Calculated properties

RbSrUBr6 in P-31c was studied in HSE06 hybrid DFT, where its maximum absolute site-projected moment within U spheres equals 2.79 μ_B.
Rb3PaGe2O8 in P-3m1 was studied in r2SCAN meta-GGA, where its m*_DOS (electrons) equals 30 mₑ, its effective density of states in the conduction band at room temperature equals 4.1e+21 cm^-3, its energy separation to the next conduction band equals 0.44 eV, its m_h* equals 6.0 mₑ, its effective hole mass for density of states calculations equals 11 mₑ and its effective density of states at the valence band edge at room temperature equals 9.7e+20 cm^-3.
PNO in P32 was studied in DFT (PBEsol), where its cell volume per atom equals 11 Å^3/atom.
Sr2GaWO6 in P21/c was studied in r2SCAN+U, where its energy above the ground-state hull equals 28 meV per atom and its calculated density equals 7.16 g/cm^3.
Within r2SCAN meta-GGA, Y3Sc7Pt4 in C2/m is found to have a N(E_F) of 1.14 per eV per atom.
an YInSe3(11-20) slab in R3c (thickness t = 14.1 Å) was studied in vdW-DF-C09, where its surface ionization potential equals 5.7 eV.
Within r2SCAN meta-GGA, Na2In(CO3)(PO4) in P21/m is found to have a mean Na Bader volume of 8.9 Å3, a mean In Bader volume of 11.9 Å3, a mean C Bader volume of 3.5 Å3, a mean P Bader volume of 2.8 Å3 and a mean O Bader volume of 16.8 Å3.
Within r2SCAN meta-GGA, SrCa2MgRh in P4/mmm is found to have a spectral reflectance R(λ) at 450 nm of 50 %, a spectral reflectance R(λ) at 550 nm of 52 %, a spectral reflectance R(λ) at 633 nm of 52 % and a spectral reflectance R(λ) at 650 nm of 52 %.
Within r2SCAN shifted to the HSE06 gap, Ca5P3F in P63/mcm is found to have a n(E ⊥ c) at 589 nm of 3.21 and a refractive index n_c at 589 nm of 3.13.
A Sb atom occupying a S lattice site (site 2 of 3) in HfSnS3Te in P3m1 (1 out of 12) was studied in r2SCAN+D3(BJ), where its a equals 3.750 Å, its c-axis length equals 12.71 Å, its ⟨d⟩ from the doped site to its 3 NNs equals 2.819 Å and its change in cell volume per atom equals 2.979 %.
Within r2SCAN meta-GGA, Y4RhZn3 in P4/mmm is found to have a bulk resistivity times mean free path along the axis where the product is largest of 18.9 ×10⁻¹⁶ Ω m².
Within r2SCAN with HSE06 band edges, the O self-interstitial in ordered In1.5Ga0.5O3 in Ia-3 (growth conditions giving the lowest defect formation energy) is found to have a formation energy for E_F in the middle of the band gap of 2.80 eV.
Within r2SCAN meta-GGA, TiPdSn in P63/mmc is found to have a spectral reflectance R(λ) at 450 nm of 43 %, a spectral reflectance R(λ) at 550 nm of 50 %, a spectral reflectance R(λ) at 633 nm of 50 % and a spectral reflectance R(λ) at 650 nm of 50 %.
Within r2SCAN meta-GGA, Na3Al(HPO4)(PO4)(OH) in C2/m is found to have a minimum H–O interatomic distance of 0.96 Å, a minimum P–O interatomic distance of 1.51 Å, a minimum Al–O interatomic distance of 1.86 Å and a minimum Na–O interatomic distance of 2.17 Å.
La2ScSi2 in P4/mbm was studied in r2SCAN meta-GGA, where its saturation magnetic polarisation J_s equals 0.041 T and its P(E_F) equals 10 %.
Ba2TmRuO6 in Fm-3m was studied in r2SCAN meta-GGA, where its mean Ba Bader volume equals 22.1 Å3, its mean Tm Bader volume equals 11.6 Å3, its mean Ru Bader volume equals 9.6 Å3 and its mean O Bader volume equals 12.9 Å3.
hexagonal Tm (10-10)/tetragonal SrMoO4 (001) was studied in r2SCAN+rVV10, where its smallest cross-interface atomic separation equals 2.05 Å and its interfacial dipole equals 0.09 eV.
Within r2SCAN meta-GGA, Sc6MgIn5 in Immm is found to have an elastic stiffness C44 of 68.6 GPa, an elastic stiffness C55 of 6.4 GPa and an elastic stiffness C66 of 69.0 GPa.
Within r2SCAN meta-GGA, Rb2CuAuO4 in Amm2 is found to have an energy above the ground-state hull of 12 meV per atom, a cohesive energy of 3.52 eV atom⁻¹, a calculated density of 4.97 g/cm^3 and a heat of formation with spin-orbit effects included of -1.015 eV atom⁻¹.
TiTa2Nb in P4/mmm was studied in r2SCAN meta-GGA, where its wavelength of the dip in reflectivity equals 530 nm and its dip reflectance equals 40 %.
Within r2SCAN meta-GGA, Na2NiTiO4 in P2/m (remark: without LO-TO splitting) is found to have an ω_max(Γ) of 617 cm⁻¹.
ZnWO4 in P2/c was studied in r2SCAN meta-GGA, where its Zn RMS displacement per axis at 298 K equals 0.087 Å and its O RMS displacement per axis at 298 K equals 0.084 Å.
Within r2SCAN meta-GGA, Ni2PtGe in Cmcm is found to have a hyperbolic spectral bandwidth Δ(ħω) of 0.00 eV and an average imaginary part of the interband relative permittivity (800–2500 nm) of 37.
Within r2SCAN with HSE06 band edges, Mg on the Ga site in Mg2GaSbN4 in Pmn21 (remark: further charges may be stable) is found to have a (-1/0) thermodynamic transition level above the valence band edge of 0.72 eV and a (-1/0) thermodynamic transition level below the conduction band edge of 1.92 eV.
CaAs2P in P-1 was studied in r2SCAN meta-GGA, where its ε″ (interband, 0.5 eV) equals 0.95, its ε″ (interband, 0.75 eV) equals 0.71, its ε″ (interband, 1 eV) equals 0.73, its ε″ (interband, 1.25 eV) equals 1.3, its ε″ (interband, 1.5 eV) equals 6.4 and its ε″ (interband, 2 eV) equals 7.5.
Mg3Nb6O11 in P-3m1 was studied in G0W0 from r2SCAN, where its bandgap calculated with G0W0 equals 1.20 eV.
GaSi2Se in P3m1 was studied in Boltzmann equation in r2SCAN+rVV10, where its fractional contribution of intermode tunnelling to κ_ph at room temperature from the phonon Boltzmann equation in r2SCAN equals 0.64 %, its ratio of the largest to the smallest principal lattice thermal conductivity at room temperature in r2SCAN with van der Waals interactions equals 34.9, its lowest principal lattice thermal conductivity at room temperature from the phonon Boltzmann equation with r2SCAN force constants equals 0.93 W/mK, its mean phonon Γ/ω (r2SCAN+vdW, 300 K) equals 0.5 % and its directionally averaged lattice thermal conductivity κ_L at room temperature from the r2SCAN phonon BTE equals 22.07 W/mK.
Within r2SCAN+rVV10 with HSE06 band edges, SnSb2Te4 on PtSTe is found to have a CBO (SnSb2Te4 − PtSTe) of -0.611 eV.
Within r2SCAN meta-GGA, Ag3InGeO5 in P21/m is found to have a heat of formation of -1.1 eV atom⁻¹.
Within r2SCAN+rVV10, CsSmTiS4 in P21/m is found to have an effective electron mass in the b direction of 1.0 mₑ, an electron effective mass at 18° from the a axis of 5.3 mₑ and an electron mass 18° off the ab-plane normal of 6.3 mₑ.
Within r2SCAN meta-GGA, K3(B12H12)Br in R-3m is found to have an electron Fröhlich coupling constant of 3.92, an electron polaron stabilization energy of 73 meV, an effective mass of the electron polaron of 1.1 mₑ, a Frohlich coupling strength for holes of 8.10 and a ⟨ħω_LO⟩ of 18 meV.
Within r2SCAN meta-GGA, Pd4Zn3Al in I4/mmm is found to have an elastic stiffness C11 of 252 GPa, an elastic stiffness C12 of 73.1 GPa, an elastic stiffness C13 of 164 GPa, an elastic stiffness C33 of 159 GPa, an elastic stiffness C44 of 82.7 GPa and an elastic stiffness C66 of -0.7 GPa.